When Ge₅Si (I4̄m2, no. 119) is calculated with MACE-MPA-0 (machine-learned potential), the unit cell volume (12 atoms) is 273.0 Å³.

We ran MACE-MPA-0+D3(BJ) (machine-learned potential) on ordered In₀.₈Ga₀.₂Sb (Imm2, no. 44) and found that its unit cell volume (20 atoms) is 668.9 Å³.